Simulation summary

According to HSE06, ZnLuCsO$_{3}$ (Cmcm, no. 63) has a calculated least direct gap of 4.39 eV.

According to r²SCANh, BeCuLiS$_{2}$ (P3m1, no. 156) has a calculated least direct gap of 2.89 eV, a density of 3.27 g/cm³ and an energy above competing phases of 122 meV/atom.

At the HSE06 level, GaAgP$_{2}$Se$_{6}$ (P$\bar{3}$1c, no. 163) shows a calculated least direct gap of 1.42 eV. Experimentally, GaAgP2Se6 (α, orthorhombic, Pbca) has a band gap of 2.6 eV.

At the HSE06 level, SnPbSe$_{2}$ (Pmc2$_{1}$, no. 26) shows a calculated least direct gap of 1.31 eV.

At the HSE06 level, Al$_{2}$HgS$_{4}$ (I$\bar{4}$, no. 82) shows a calculated least direct gap of 3.23 eV, a calculated band gap with spin-orbit coupling of 3.14 eV, a density of 3.97 g/cm³ and an energy above competing phases of -33 meV/atom. As measured, it has a density of 4.11 g/cm³ (tetragonal, chalcopyrite type, X-ray density).

According to r²SCAN, BaCuSi2O6 (I4/m) has a calculated least direct gap of 2.00 eV.

At the HSE06 level, ReNbO$_{6}$ (I4mm, no. 107) shows a calculated least direct gap of 1.45 eV.

At the r²SCAN level, VLuO$_{3}$ (Cc, no. 9) shows a calculated least direct gap of 0.51 eV.

According to r²SCAN, CuMoO4 (P-1) has a calculated least direct gap of 1.70 eV.

At the HSE06 level, MgInF3 (Pm-3m) shows a calculated least direct gap of 4.07 eV.

At the HSE06 level, GaN (gallium nitride) shows a calculated least direct gap of 3.25 eV. Measurements on it find a band gap of 3.4 eV (wurtzite, at Γ).

According to r²SCAN+U, BaFeS$_{2}$O$_{8}$ (P$\bar{1}$, no. 2) has a calculated least direct gap of 3.51 eV.

According to HSE06, Cu$_{3}$Na$_{2}$CsAs$_{2}$ (R$\bar{3}$m, no. 166) has a calculated least direct gap of 1.04 eV.

At the HSE06 level, AlTaO$_{4}$ (aluminum tantalate) (F$\bar{4}$3m, no. 216) shows a calculated least direct gap of 6.45 eV, a density of 3.20 g/cm³ and an energy above competing phases of 66 meV/atom. Experimentally, AlTaO4 (alumotantite, Pbcn) has a density of 7.47 g/cm³.

At the HSE06 level, Sn$_{2}$SeI$_{2}$ (R$\bar{3}$m, no. 166) shows a calculated least direct gap of 1.11 eV.

At the HSE06 level, CuTl$_{3}$I$_{4}$ (I$\bar{4}$3m, no. 217) shows a calculated least direct gap of 2.28 eV.

At the HSE06+D3 level, β-zirconium nitride bromide shows a calculated least direct gap of 3.08 eV, a density of 5.71 g/cm³ and an energy above competing phases of -180 meV/atom.

At the HSEsol level, MgAl2Se4 (P3m1) shows a calculated least direct gap of 1.61 eV and a density of 4.04 g/cm³.

According to HSE06, Rb4ZnBeO4 (I222) has a calculated least direct gap of 3.80 eV and a density of 4.41 g/cm³.

At the HSE06 level, Cs3KCl4 (P4/mmm) shows a calculated least direct gap of 6.53 eV.

According to HSE06+D3, Pd$_{3}$KO$_{6}$ (C2/m, no. 12) has a calculated least direct gap of 2.10 eV, a density of 5.05 g/cm³ and an energy above competing phases of 69 meV/atom.

According to HSE06, Th$_{2}$Zn$_{2}$Ba$_{5}$O$_{11}$ (I4/mmm, no. 139) has a calculated least direct gap of 3.67 eV.

According to r²SCANh, Sr2NbO3N (Cmc21) has a calculated least direct gap of 2.30 eV, a density of 5.31 g/cm³ and an energy above competing phases of -21 meV/atom.

At the HSE06 level, ZnLu$_{2}$BaO$_{5}$ (Immm, no. 71) shows a calculated least direct gap of 4.50 eV.